Computed values

We ran PET-OMat-S (machine-learned potential) on the indium antimonide InSb and found that its conventional cell volume is 291.8 Å³, its number of atoms in the cell is 8 and its volume per atom is 36.48 Å³.
We ran MACE-MPA-0 (machine-learned potential) on In4SbP3 (P-43m) and found that its conventional cell volume is 230.8 Å³ and its number of formula units Z is 1.
When the zirconium indium nitride Zr2InN (R3m) is calculated with r2SCAN meta-GGA, the conventional cell volume (hexagonal axes) is 210.1 Å³ and the number of formula units Z is 3.
When FeAsO4 (I-4) is calculated with r²SCAN+U, the conventional cell volume is 213.6 Å³ and the number of formula units Z is 2.
When the nickel cobalt silicide NiCo3Si8 (Cmmm) is calculated with GFN1-xTB (tight binding), the conventional cell volume is 333.4 Å³, the number of formula units Z is 2 and the volume per atom is 13.89 Å³.
When the Ir-Co-Al compound Ir2CoAl3 (P4/mmm) is calculated with PET-OMat-S (machine-learned potential), the conventional cell volume (6 atoms) is 78.17 Å³ and the volume per atom is 13.03 Å³.
When InSeCl (Pmmn) is calculated with r²SCAN+D3(BJ), the conventional cell volume is 155.3 Å³, the number of atoms in the cell is 6 and the volume per atom is 25.88 Å³.
When Ca2Si3S (R-3m) is calculated with r2SCAN meta-GGA, the conventional cell volume (hexagonal axes, Z = 6) is 798.8 Å³ and the volume per atom is 22.19 Å³.
When Ga2Al4ZnAgHf4 (P-1) is calculated with PET-OMAD-S (machine-learned potential), the conventional cell volume (12 atoms) is 200.2 Å³.
We ran r2SCAN meta-GGA on the strontium nickel arsenide SrNi2As2 (I4/mmm) and found that its conventional cell volume is 182.5 Å³ and its number of formula units Z is 2.
When Zr2WIn (P4/mmm) is calculated with DFT-LDA, the conventional cell volume (Z = 1) is 77.05 Å³ and the volume per atom is 19.26 Å³.
When Hf3B2N (P-3m1) is calculated with DFT (PBEsol), the conventional cell volume is 76.90 Å³ and the number of formula units Z is 1.